- GeSi2Se6 (space group C2/c): HSEsol electronic contribution to the dielectric constant 6.44, lowest zone-center optical phonon frequency 33 cm-1, ω_max(Γ) with LO–TO splitting 488 cm-1
- LaMgON (space group Pca21): hybrid DFT (HSE06) electronic contribution to the dielectric constant 4.93, refractive index (RI) 2.22, birefringence 0.180, electronic zero-frequency reflectivity R(0) 0.143, electronic contribution to the polarizability 8.51 Å³ per formula unit
- CdBeO2 (space group Pna21): DFT (r2SCAN) electronic contribution to the dielectric constant 4.15, ionic dielectric constant ε_ion 6.02, refractive index (RI) 2.04, birefringence 0.058, electronic zero-frequency reflectivity R(0) 0.117, electronic contribution to the polarizability 5.14 Å³ per formula unit
- Sr2ErMoO6 (space group P21/c): hybrid DFT (HSE06) electronic contribution to the dielectric constant 4.48, refractive index (RI) 2.12, birefringence 0.033, electronic zero-frequency reflectivity R(0) 0.128, electronic contribution to the polarizability 17.6 Å³ per formula unit
- Ca6SeS5 (space group C2/m): hybrid DFT (HSE06) electronic contribution to the dielectric constant 4.54, refractive index (RI) 2.13, birefringence 0.001, electronic zero-frequency reflectivity R(0) 0.130, electronic contribution to the polarizability 36.6 Å³ per formula unit
- Ti3GeO7 (space group P21/m): hybrid DFT (HSE06) electronic contribution to the dielectric constant 5.40, refractive index (RI) 2.32, birefringence 0.067, electronic zero-frequency reflectivity R(0) 0.159, electronic contribution to the polarizability 18.5 Å³ per formula unit
- Ba2Gd(BO3)2Cl (space group P21/m): hybrid DFT (HSE06) electronic contribution to the dielectric constant 3.03, refractive index (RI) 1.74, birefringence 0.087, electronic zero-frequency reflectivity R(0) 0.073, electronic contribution to the polarizability 18.9 Å³ per formula unit
- CdAlSbSe (space group R3m): r²SCAN and r²SCAN+rVV10 electronic contribution to the dielectric constant 8.15, ionic dielectric constant ε_ion 2.65, refractive index (RI) 2.86, birefringence 0.016, electronic zero-frequency reflectivity R(0) 0.232, electronic contribution to the polarizability 19.3 Å³ per formula unit
- Ba2SrWO6 (space group R-3): DFT (r2SCAN) electronic contribution to the dielectric constant 4.10, ionic dielectric constant ε_ion 24.3, refractive index (RI) 2.03, birefringence 0.012, electronic zero-frequency reflectivity R(0) 0.115, electronic contribution to the polarizability 19.2 Å³ per formula unit
- CaSn2S3 (space group I4/mmm): DFT (r2SCAN) (remark: has imaginary modes) electronic contribution to the dielectric constant 18.1, refractive index (RI) 4.25, birefringence 1.210, electronic zero-frequency reflectivity R(0) 0.384, electronic contribution to the polarizability 29.5 Å³ per formula unit, maximum polar LO phonon wavenumber 275 cm-1
- B2 CaTe: hybrid DFT (HSE06) electronic contribution to the dielectric constant 7.55, refractive index (RI) 2.75, birefringence 0.000, electronic zero-frequency reflectivity R(0) 0.218, electronic contribution to the polarizability 9.69 Å³ per formula unit
- HgCdTe2 (space group Cm): r²SCAN and r²SCAN+rVV10 electronic contribution to the dielectric constant 10.7, ionic dielectric constant ε_ion 5.51, refractive index (RI) 3.27, birefringence 0.047, electronic zero-frequency reflectivity R(0) 0.283, electronic contribution to the polarizability 25.3 Å³ per formula unit
- SrCuN (space group Pnma): DFT (r2SCAN) electronic contribution to the dielectric constant 9.00, ionic dielectric constant ε_ion 6.64, refractive index (RI) 3.00, birefringence 0.321, electronic zero-frequency reflectivity R(0) 0.250, electronic contribution to the polarizability 9.25 Å³ per formula unit
- ZnIn2SnP4 (space group I-42m): DFT (r2SCAN) electronic contribution to the dielectric constant 10.1, ionic dielectric constant ε_ion 2.67, refractive index (RI) 3.19, birefringence 0.004, electronic zero-frequency reflectivity R(0) 0.273, electronic contribution to the polarizability 34.7 Å³ per formula unit
- MgNb2O4 (space group Pbcm): DFT (r2SCAN) (remark: has imaginary modes) electronic contribution to the dielectric constant 8.02, ionic dielectric constant ε_ion 5.04, refractive index (RI) 2.83, birefringence 1.311, electronic zero-frequency reflectivity R(0) 0.229, electronic contribution to the polarizability 13.3 Å³ per formula unit
- Ba3CaSb2O9 (space group P-3m1): hybrid DFT (HSE06) electronic contribution to the dielectric constant 3.89, refractive index (RI) 1.97, birefringence 0.005, electronic zero-frequency reflectivity R(0) 0.107, electronic contribution to the polarizability 25.6 Å³ per formula unit
- vacancy-ordered double perovskite Rb2SnBr6 (space group Fm-3m): hybrid DFT (HSE06) electronic contribution to the dielectric constant 3.30, refractive index (RI) 1.82, birefringence 0.000, electronic zero-frequency reflectivity R(0) 0.084, electronic contribution to the polarizability 30.7 Å³ per formula unit
- Sr4AsNTe (space group Cmcm): hybrid DFT (HSE06) electronic contribution to the dielectric constant 6.54, refractive index (RI) 2.56, birefringence 0.074, electronic zero-frequency reflectivity R(0) 0.192, electronic contribution to the polarizability 31.9 Å³ per formula unit
- Cu2InBS4 (space group I-4): hybrid DFT (HSE06) electronic contribution to the dielectric constant 6.70, refractive index (RI) 2.59, birefringence 0.018, electronic zero-frequency reflectivity R(0) 0.196, electronic contribution to the polarizability 21.9 Å³ per formula unit
- Ir2S3 (space group Pbcn): hybrid DFT (HSE06) electronic contribution to the dielectric constant 13.6, refractive index (RI) 3.69, birefringence 0.176, electronic zero-frequency reflectivity R(0) 0.329, electronic contribution to the polarizability 15.2 Å³ per formula unit
- CaCo2O4 (space group Pnma): hybrid DFT (HSE06) electronic contribution to the dielectric constant 5.62, refractive index (RI) 2.37, birefringence 0.166, electronic zero-frequency reflectivity R(0) 0.165, electronic contribution to the polarizability 9.46 Å³ per formula unit
- BiCuO2 (space group P21/m): hybrid DFT (HSE06) electronic contribution to the dielectric constant 5.59, refractive index (RI) 2.36, birefringence 0.288, electronic zero-frequency reflectivity R(0) 0.164, electronic contribution to the polarizability 9.06 Å³ per formula unit
- marcasite-type RuTe2 (space group Pnnm): DFT (r2SCAN) electronic contribution to the dielectric constant 17.7, ionic dielectric constant ε_ion 6.33, refractive index (RI) 4.21, birefringence 0.434, electronic zero-frequency reflectivity R(0) 0.379, electronic contribution to the polarizability 14.0 Å³ per formula unit
- BaPdV2O8 (space group P-3): DFT (r2SCAN) electronic contribution to the dielectric constant 5.25, ionic dielectric constant ε_ion 6.34, refractive index (RI) 2.29, birefringence 0.269, electronic zero-frequency reflectivity R(0) 0.154, electronic contribution to the polarizability 23.8 Å³ per formula unit
- La15GdO24 (space group C2): hybrid DFT (HSE06) electronic contribution to the dielectric constant 3.73, refractive index (RI) 1.93, birefringence 0.001, electronic zero-frequency reflectivity R(0) 0.101, electronic contribution to the polarizability 83.0 Å³ per formula unit
- In2ZrF6 (space group C2/m): r²SCAN and r²SCAN+rVV10 (remark: has imaginary modes) electronic contribution to the dielectric constant 3.43, ionic dielectric constant ε_ion 19.4, refractive index (RI) 1.85, birefringence 0.280, electronic zero-frequency reflectivity R(0) 0.089, electronic contribution to the polarizability 17.5 Å³ per formula unit
- K4CuV5O15Cl (space group P4): hybrid DFT (HSE06) electronic contribution to the dielectric constant 3.23, refractive index (RI) 1.80, birefringence 0.229, electronic zero-frequency reflectivity R(0) 0.081, electronic contribution to the polarizability 43.5 Å³ per formula unit
- MgCd4O5 (space group I4/m): DFT (r2SCAN) electronic contribution to the dielectric constant 5.17, ionic dielectric constant ε_ion 19.3, refractive index (RI) 2.27, birefringence 0.033, electronic zero-frequency reflectivity R(0) 0.151, electronic contribution to the polarizability 17.2 Å³ per formula unit
- PtP2S6 (space group C2): hybrid DFT (HSE06) electronic contribution to the dielectric constant 7.41, refractive index (RI) 2.72, birefringence 0.754, electronic zero-frequency reflectivity R(0) 0.214, electronic contribution to the polarizability 30.3 Å³ per formula unit
- Y3RuO7 (space group Amm2): r²SCAN and HSE06 electronic contribution to the dielectric constant 5.04, ionic dielectric constant ε_ion 19.9, refractive index (RI) 2.24, birefringence 0.052, electronic zero-frequency reflectivity R(0) 0.147, electronic contribution to the polarizability 19.2 Å³ per formula unit
- CuGa5S8 (space group P-42m): hybrid DFT (HSE06) electronic contribution to the dielectric constant 5.69, refractive index (RI) 2.38, birefringence 0.029, electronic zero-frequency reflectivity R(0) 0.167, electronic contribution to the polarizability 42.0 Å³ per formula unit
- FeVO4·H2O (space group P-1): hybrid DFT (HSE06) electronic contribution to the dielectric constant 4.06, refractive index (RI) 2.01, birefringence 0.093, electronic zero-frequency reflectivity R(0) 0.113, electronic contribution to the polarizability 11.5 Å³ per formula unit